RPBE run on HfTa5C6 (C2/m), (10-1) surface, slab: large finished: RPBE ΔE_ads(*F) = -1.566 eV